Ti₂Pt₂GaSb (#122), T = 300 K
functional: r²SCAN
phonon thermal conductivity along the a axis: 16 W/(m·K)
lattice contribution to the b-axis thermal conductivity: 16 W/(m·K)
c-axis lattice thermal conductivity: 15 W/(m·K)